First-principles data

Mg14ZnMnO16 (space group Pmmm) | r²SCAN+U | E_f -2.9 eV/atom